Simulation summary

r2SCANh predicts that Mg24Zn4CrV3O32 (space group I4/mmm) has a unit cell volume of 1204 Å³ and a number of atoms in the cell of 128. MACE-MPA-0 (machine-learned potential) predicts that Ag4ScGaB2S8 (space group C2, #5) has a volume of the unit cell (32 atoms) of 635.9 Å³.